compound & space group & theory & c$_{v}$ at 298 K [kJ/(kg K)] \\
\hline
CaInVF$_{6}$ & P312 & r2SCAN+U & 0.613 \\